| compound | symmetry | method | result |
|---|---|---|---|
| Al5 Si1 | P-62m | revTPSS | volume of the unit cell (Z = 1) 94.28 Å³; volume per atom 15.71 Å³ |
| Mo1 Se6 Sn1 V1 | P3m1 | rev-vdW-DF2 | unit cell volume 199.2 Å³; number of formula units Z 1 |
| Hf2GeSiO8 | C2/m | DFT (PBEsol) | conventional cell volume 252.0 Å³; number of formula units Z 2; volume per atom 10.50 Å³ |
| Al7 Ni3 Pt2 Rh2 | P4/mmm | DFT-LDA | unit cell volume (14 atoms) 176.5 Å³; volume per atom 12.61 Å³ |